Computed values

## pyrochlore cadmium pyroniobate
DFT-r2SCAN results
unit cell volume (88 atoms): 1122 Å³
volume per atom: 12.75 Å³

## InMo3O9 in No. 183
PET-OMat-S (machine-learned potential) results
unit cell volume (13 atoms): 193.4 Å³

## C12H9BrN2 in No. 2
r2SCAN+rVV10 results
unit cell volume (Z = 2): 502.6 Å³
volume per atom: 10.47 Å³

## ScTiO3 in R-3c
DFT-PBE results
unit cell volume (hexagonal axes, 30 atoms): 333.1 Å³
volume per atom: 11.10 Å³

## AsB4P2Sb in No. 160
GFN1-xTB (tight binding) results
unit cell volume (hexagonal axes, 24 atoms): 320.2 Å³

## silver gallium selenide in No. 115
PET-OMAD-S (machine-learned potential) results
unit cell volume: 97.32 Å³
number of atoms in the cell: 4

## cubic hafnium oxide
rSCAN results
unit cell volume (12 atoms): 128.8 Å³

## C2Nb4P in No. 63
DFT-r2SCAN results
unit cell volume (Z = 4): 376.0 Å³

## CoIr2Ni in No. 119
DFT-r2SCAN results
unit cell volume: 98.23 Å³
number of atoms in the cell: 8

## Ni2GeSi in Pmn21
DFT-PBEsol results
unit cell volume: 99.60 Å³
number of formula units Z: 2

## L12 yttrium trialuminide
DFT-PBE results
unit cell volume (4 atoms): 77.38 Å³

## Au3Mg4 in No. 139
DFT-r2SCAN results
unit cell volume: 258.9 Å³
number of formula units Z: 2
volume per atom: 18.49 Å³

## Cs2Se in Fm-3m
DFT-PBE results
unit cell volume: 615.4 Å³
number of formula units Z: 4

## LaNiAsH in P4/nmm
DFT-r2SCAN results
unit cell volume: 129.5 Å³
number of atoms in the cell: 8
volume per atom: 16.19 Å³

## MoTe2 in P-62c
DFT-r2SCAN results
unit cell volume (42 atoms): 1200 Å³
volume per atom: 28.56 Å³

## Cl6O4Pr3Ta in No. 176
r2SCAN+rVV10 results
unit cell volume (Z = 2): 557.8 Å³

## cubic Laves phase Cu2Mg
revTPSS results
unit cell volume (Z = 8): 334.8 Å³

## HfTiS4 in I-4m2
MACE-MPA-0 (machine-learned potential) results
unit cell volume (12 atoms): 262.7 Å³
volume per atom: 21.90 Å³

## Ga5N3P2 in R-3m
r2SCAN+SOC results
unit cell volume (hexagonal axes, 30 atoms): 362.7 Å³

## Ba2Ga7Mg12 in No. 147
DFT-r2SCAN results
unit cell volume (21 atoms): 489.7 Å³

## F8Hf7O10 in No. 7
DFT-HSE06 results
unit cell volume: 654.5 Å³
number of formula units Z: 2

## HgMgS4Zn2 in No. 121
r2SCANh results
unit cell volume (16 atoms): 347.8 Å³

## ScZnGe in P-62m
DFT-PBEsol results
unit cell volume (9 atoms): 153.1 Å³

## C2N4O4Te3 in No. 15
HSE06+D3 results
unit cell volume (Z = 4): 982.3 Å³

## O4PbSi in No. 13
DFT-r2SCAN results
unit cell volume (12 atoms): 126.0 Å³

## GaNaTe2 in No. 122
HSEsol results
unit cell volume (16 atoms): 527.4 Å³

## Al9NiRu2Ti4 in No. 99
BEEF-vdW results
unit cell volume: 240.3 Å³
number of formula units Z: 1
volume per atom: 15.02 Å³

## Al3Au2Sc3Zn in No. 8
r2SCAN+SOC results
unit cell volume (Z = 2): 323.5 Å³

## Ba3O4Sr in No. 221
CHGNet 0.3.0 (machine-learned potential) results
unit cell volume: 168.7 Å³
number of formula units Z: 1

## W4NiP in P4/mcc
DFT-r2SCAN results
unit cell volume (12 atoms): 167.8 Å³

## BaS4Sn3 in No. 6
r2SCAN+rVV10 results
unit cell volume: 208.1 Å³
number of atoms in the cell: 8

## AsAuBa2 in No. 225
MACE-MPA-0 (machine-learned potential) results
unit cell volume: 527.7 Å³
number of formula units Z: 4
volume per atom: 32.98 Å³